First-principles data

r2SCAN predicts that Zn3V2O8 (C2/c) has a conventional cell volume (Z = 4) of 636.5 Å³.
vdW-DF3-opt2 predicts that Ga(OH)₂F (P2₁2₁2₁) has a conventional cell volume of 196.3 Å³ and a number of formula units Z of 4.
r2SCAN+U+rVV10 predicts that Mg3CoCl8 (R-3m) has a conventional cell volume (hexagonal axes) of 785.2 Å³ and a number of atoms in the cell of 36.
r2SCAN predicts that CoFeCrS₄ (P4₁22) has a conventional cell volume of 484.4 Å³, a number of atoms in the cell of 28 and a volume per atom of 17.30 Å³.
r2SCAN predicts that In₂Al₂AsP₃ (P3m1) has a conventional cell volume (8 atoms) of 189.0 Å³.
r2SCAN+rVV10 predicts that Cs₂Bi₂ZnS₅ (Pnma) has a conventional cell volume of 1174 Å³ and a number of formula units Z of 4.
vdW-DF3-opt2 predicts that rhombohedral bismuth ferrite (R3c) has a conventional cell volume (hexagonal axes) of 369.6 Å³ and a number of formula units Z of 6.
PET-MAD-S 1.6 (machine-learned potential) predicts that tin monophosphide (P3̄m1) has a conventional cell volume of 102.0 Å³ and a number of atoms in the cell of 4.
PBE+D3(BJ) gives β-NaS (P63/mmc) a conventional cell volume of 168.2 Å³ and a number of atoms in the cell of 8.
PBEsol predicts that MoRh₂Zn (Pmmm) has a conventional cell volume of 55.35 Å³, a number of atoms in the cell of 4 and a volume per atom of 13.84 Å³.
r2SCAN gives Rh₄CuAl₅ (P4/mmm) a conventional cell volume of 131.5 Å³, a number of formula units Z of 1 and a volume per atom of 13.15 Å³.
PBEsol gives monoclinic AlGaO₃ (C2/m) a conventional cell volume (Z = 4) of 197.8 Å³.